DFT results

## Al2 Hf1 Ni4 Zr1 (P-6m2, #187)
r2SCAN+rVV10 results
volume of the unit cell (8 atoms): 113.8 Å³